Computed values

CsCl-type TiRu, shear strain of +6.75% between the [001] and [110] directions
functional: PET-OMAD-S (machine-learned potential)
energy relative to the unstrained cell: 17.11 meV/atom
shear stress: 5.819 GPa